- AcPdSi₃ (I4mm): r²SCAN dNN(Pd–Si) 2.47 Å, dNN(Ac–Si) 3.26 Å
- rubidium silver bismuth chloride (I4/m): r2SCAN+rVV10 me* 0.55 m_e
- CuSeO4 (Pnma), at 300 K: r²SCAN phononic part of the thermal conductivity 2.6 W/m·K, isotopically pure lattice thermal conductivity 2.6 W/m·K, lattice thermal conductivity κL for 100 nm grains 2.1 W/m·K, phonon thermal diffusivity 1.0 mm²/s, isochoric heat capacity per unit volume 2.47 MJ/(m³ K), heat-capacity-weighted anharmonic phonon linewidth as a percentage of frequency 3.1
- SrTi₂O₅ (Cmmm): r²SCAN theoretical electronic band gap 1.84 eV
- TaMoS₄ (Cm): r2SCAN+rVV10 B/G 1.47, longitudinal speed of sound 4.21 km/s, transverse sound velocity 2.51 km/s, mean sound velocity vm 2.78 km/s, characteristic Debye temperature Θ 312 K, amorphous limit of the lattice thermal conductivity 0.73 W/m·K
- YNi₃CuAl (P2/m): r²SCAN G 68.1 GPa, elastic modulus (E) 176 GPa, ν 0.29, mass density 6.96 g/cm^3, B 141 GPa, universal anisotropy index A^U 0.11
- β-trisilicon tetranitride, pair made of boron substituting for silicon and magnesium substituting for silicon: HSE06 (remark: the host may rearrange around B_Si–Mg_Si(+1)) Eb for B_Si⁰ + Mg_Si⁰ + h⁺ ⇌ (B_Si–Mg_Si)¹⁺ (positive means attraction) 1.13 eV
- FePd₄Pt₅ (Cmmm): r²SCAN bulk modulus 221 GPa